With r²SCAN+rVV10, we obtain for Tl4S3 [P2_1/c] a ΔE_hull of 0.0 meV/atom, a cohesive energy of 3.03 eV atom⁻¹, a volumetric mass density of 7.82 g/cc and a heat of formation with spin-orbit effects included of -0.312 eV atom⁻¹. Measurements on it find a density of 7.8 g/cm³ (monoclinic).
Calculations on Sr3Bi2Se6 [R-3m] (-2.4% uniaxial strain along [1-100]) with rev-vdW-DF2 yield an average volume per atom of 30 Å³/atom.
Calculations on CuNbMo14 [Cmmm] (P = 4 GPa) with MACE-MPA-0 (machine-learned potential) yield an average volume per atom of 15 Å³/atom.
With DFT (r2SCAN), we obtain for HfPd6Cu5 [Cmmm] a plasma energy of 4.64 eV, an RMS Fermi velocity of 5.96 ×10⁵ m/s, a ρ0 × λ of 14.7 ×10⁻¹⁶ Ω m², a lowest free-carrier plasma energy of 4.13 eV, a max. plasma freq. of 4.93 eV and an electrical resistivity times electron mean free path (ρ·λ) for transport along the best axis of 13.3 ×10⁻¹⁶ Ω m².
With PET-OMAD-S (machine-learned potential), we obtain for Sr2N2Cl [C2/c] (with the lattice vectors of Ba2N2Cl) a lowest Γ-point phonon frequency excluding acoustic modes (imaginary reported as negative) of 49.54 cm^-1.
With hybrid DFT (HSE06), we obtain for coesite (SiO2) [C2/c] a calculated VBM–CBM gap of 7.7 eV. Experimentally, SiO2 (hexagonal, P3121) has a band gap of 8.9 eV (direct).
With HSE03, we obtain for Al4NP2Sb [P-4m2] a lowest Γ-point phonon frequency excluding acoustic modes (imaginary reported as negative) of 69.49 cm^-1.
With DFT (r2SCAN), we obtain for cubic antiperovskite Ca3SbN a single-axis rms displacement u_rms (Ca, 0 K) of 0.052 angstrom, a single-axis rms displacement u_rms (Sb, 0 K) of 0.039 angstrom and a single-axis rms displacement u_rms (N, 0 K) of 0.058 angstrom.
With r²SCAN+SOC, we obtain for AuIn2 [Fm-3m] (+1.8% shear strain between [001] and [110]) an energy difference ΔE with respect to the unstrained lattice of 0.337 meV/atom and a shear component of the stress tensor of 0.427 GPa.
With r²SCAN+rVV10, we obtain for Si2NCl5 [P21/c] a ⟨V_Bader⟩(Si) of 3.9 Å3, a ⟨V_Bader⟩(N) of 18.2 Å3 and a ⟨V_Bader⟩(Cl) of 34.6 Å3.
With DFT (r2SCAN), we obtain for Sm7VO4Se8 [Pbam] (remark: 4f levels left out) a ΔE_hull of 0.0 meV/atom, a volumetric mass density of 6.77 g/cc and a total magnetic moment without the 4f contribution of 2 μB per formula unit.
With hybrid DFT (HSE06), we obtain for interstitial Cl (Cl_{i}) in WO2Cl2 (tungsten(VI) dichloride dioxide) [Pmc2_1] an ε(+1/0) − Ev of 2.24 eV, an Ec − ε(+1/0) of 0.96 eV, an ε(0/−1) − Ev of 3.10 eV and an Ec − ε(0/−1) of 0.09 eV.
Calculations on an O monovacancy (VO) in Bi14Mo5O36 [C2] (Wyckoff site 4c, atomic coordinates 0.12, 0.78, 0.02) with r²SCAN with HSE06 band edges (remark: further charges may be stable) yield an ε(+2/+1) − Ev of 2.60 eV, an Ec − ε(+2/+1) of 1.04 eV, an ε(+1/0) − Ev of 3.15 eV and an Ec − ε(+1/0) of 0.48 eV.
With DFT (r2SCAN), we obtain for Sc6In4S13 [C2/m] a formation energy per atom of -1.6 eV atom⁻¹.
Calculations on Ta2V4C3P3 [C2/c] with DFT (r2SCAN) yield an average volume per atom of 12 Å³/atom.
Calculations on Ca3AgZn2 [P4/mmm] with DFT (r2SCAN) yield an optical dielectric constant (real part, 633 nm) of -4.6 and an imaginary part of the relative permittivity at 633 nm of 4.5.